r²SCAN+rVV10 predicts that Pb2GeI6 (space group R-3m, #166) has a distance to the convex hull of 12 meV atom⁻¹, an energy of cohesion of 2.69 eV per atom, a D_calc of 5.77 g/cm3 and a SOC-corrected formation energy of -0.517 eV per atom.
r²SCAN predicts that La8Co2N (space group C2/m, #12) has a 5d-projected local density of states at the Fermi level per eV per lanthanum atom of 0.80, a 4f-projected local density of states at the Fermi level per eV per lanthanum atom of 0.085, a 3d-projected local density of states at the Fermi level per eV per cobalt atom of 0.50 and a 2p-projected local density of states at the Fermi level per eV per nitrogen atom of 0.10.